Compound & Symmetry & Case & Method & Remark & Result \\
\hline
C$_{6}$H$_{6}$O$_{4}$ & P2$_{1}$/m, no. 11 & - & r²SCAN+rVV10 & - & energy above hull 415 meV/atom; cohesive energy 4.79 eV/atom; density 1.66 g/cm³ \\
Zr$_{2}$Fe$_{2}$Ir$_{2}$GaAl & P$\bar{4}$m2, no. 115 & - & DFT-r2SCAN & - & colour CIELAB (L*) 70; colour CIELAB (a*) 0.00; colour CIELAB (b*) -3; colour CIELAB (C*) 3 \\
Ti$_{6}$SnBi$_{2}$ & P$\bar{6}$2m, no. 189 & - & DFT-r2SCAN & - & mean Bader charge (Ti) 0.95 e; mean Bader charge (Sn) -2.17 e; mean Bader charge (Bi) -1.77 e \\
CrMn$_{4}$Co$_{10}$Ga$_{5}$ & R$\bar{3}$m, no. 166 & - & DFT-r2SCAN & the magnetic order is undecided & largest atomic moment 3.09 μB; magnetisation 0.00 T; size of the spin polarisation at Fermi level 0.00 %; lead of parallel spins over the best other order -2 meV per magnetic atom \\
BaV(SO$_{4}$)$_{2}$ & R$\bar{3}$, no. 148 & - & r²SCAN with spin–orbit coupling & - & spin magnetisation 0.22 T \\
IrGe2 & C2/m & (010) surface, ending in IrGe2 over IrGe2 & DFT-r2SCAN & - & tensile surface stress averaged over directions -0.1 N/m \\
NbS$_{2}$H & - & 2D form, two layers, turned 180°, S over S & DFT (LDA) & - & calculated smallest direct gap 2.357 eV \\
CaNb$_{2}$O(P$_{4}$O$_{13}$)(P$_{2}$O$_{7}$) & C2/m, no. 12 & - & DFT-HSE06 & - & calculated least direct gap 4.05 eV; calculated band gap with spin-orbit coupling 4.05 eV \\